r2SCAN meta-GGA gives Pb5Zr2Ti3O15 (#8) a volume of 14 Å³/atom.

r2SCAN meta-GGA gives PbMgHg2F8 (#10) an electron mass (along a) of 1.0 m_e, an electron mass (along b) of 1.1 m_e and an electron mass (normal to the ab plane) of 15 m_e.

r2SCAN meta-GGA predicts that NdNpO4 (R-3m) (remark: 4f levels left out) has an energy above hull of 0.0 meV/atom, a density of 9.14 g/cm³ and a net moment without 4f moments of 2 μB per formula unit.

r2SCAN meta-GGA predicts that Ag2Mo3O10 (#12) has an energy above hull of 128 meV/atom, a cohesive energy of 5.00 eV/atom and a density of 4.76 g/cm³.

r2SCAN meta-GGA gives NpCm2N4 (Pbam) an electrons per atom (filled shells, Np 6d) of 1.8, a band centre from the valence band top (filled shells, Np 6d) of -3.59 eV, an electrons per atom (filled shells, Np 5f) of 3.7, a band centre from the valence band top (filled shells, Np 5f) of -1.66 eV, an electrons per atom (filled shells, Cm 6d) of 1.5 and a band centre from the valence band top (filled shells, Cm 6d) of -3.06 eV.

OFR2 predicts that the (100) surface of Hf2MoSi2 (P4/mbm) (13.2 Å film) has a density of states within about 0.2 eV of the Fermi level of 0.648 states/eV per atom.

r2SCAN + spin-orbit coupling predicts that Ba3Te2Se (#71) has a undoped Seebeck coefficient (900 K) of -383 μV/K.

PET-OMat-S (machine-learned potential) gives Zr2MoSb (#123) a bulk modulus of 125 GPa.

DFT (PBEsol) gives HfNb2 (P-6m2) a formation energy of 0.2 eV/atom.

HSE06 hybrid DFT predicts that Ga2PSb (C2/m) has a volume of 20 Å³/atom.

r2SCAN shifted to the HSE06 gap + spin-orbit coupling predicts that Cs3K2AgBi2 (#166) has a refractive index at 589 nm (across c) of 3.15 and a refractive index at 589 nm (along c) of 3.82.

r2SCAN meta-GGA predicts that AlGaN2 (10-10) contacted by LaPd5 has an interface energy of 1.00 J/m².

r2SCAN+rVV10 gives Y4SbTe7 (#115) an interband ε2 (3 eV) of 12 and an interband ε2 (5 eV) of 12.

r2SCAN meta-GGA predicts that La6AuSn2 (P-62m) has an elastic constant (C11) of 65.3 GPa, an elastic constant (C12) of 33.4 GPa, an elastic constant (C13) of 40.1 GPa, an elastic constant (C33) of 62.6 GPa and an elastic constant (C44) of 23.4 GPa.

r2SCAN+rVV10 predicts that C3H6Cl4CuN2O (#14) has an energy above hull of 147 meV/atom, a cohesive energy of 3.97 eV/atom and a density of 2.22 g/cm³.

HSE06 hybrid DFT gives InTaO4 (Pnc2) an electronic permittivity of 4.30, a refractive index of 2.07, a birefringence of 0.074, a reflectance below the gap of 0.122 and an electronic polarisability of 9.08 Å³ per formula unit.

r2SCAN with HSE06 band edges gives Al on As's site in AlAsO4 (P3121) (remark: further charges may be stable) a zero phonon line (electron capture at charge -1) of 1.81 eV, a relaxation energy (electron capture at charge -1) of 1.12 eV, a mean phonon energy (electron capture at charge -1) of 77 meV, a lower bound on the Huang Rhys factor (electron capture at charge -1) of 14.5 and a classical barrier to nonradiative capture (electron capture at charge -1) of 0.11 eV.

r2SCAN meta-GGA gives CoGa3 (#63) a bulk modulus of 112 GPa.

r2SCAN meta-GGA predicts that the (10-10) face of ScAlCO (#186) (terminated by a half layer of Al2O2, with ScC beneath, from the bulk band edges) has a surface ionization energy of 4.1 eV.

r2SCAN meta-GGA predicts that Co5CuGa4 (#123) has a volume of 12 Å³/atom.

r2SCAN+rVV10 gives glassy P0.14Se0.86 (remark: a learned potential made the glass; its conductivities tend to be high) a Cahill-Pohl minimum thermal conductivity at 300 K of 0.25 W/(m K), a Cahill-Pohl minimum thermal conductivity at high temperature of 0.25 W/(m K), a longitudinal speed of sound of 2.13 km/s and a transverse speed of sound of 1.13 km/s.

PBEsol+DMFT gives CoWP2 (#194) a largest lasting moment of a d shell in the paramagnet of 0.082 μB, a largest instantaneous moment of a d shell of 1.313 μB and a mass enhancement of the quasiparticles of 1.150.

HSEsol gives BaLa2O4 (#1) a formation energy of -3.3 eV/atom.

r2SCAN meta-GGA gives Cr3Pt (Pm-3n) a plasma frequency of 2.16 eV, a rms Fermi velocity of 2.10 ×10⁵ m/s and a resistivity times mean free path of 23.7 ×10⁻¹⁶ Ω m².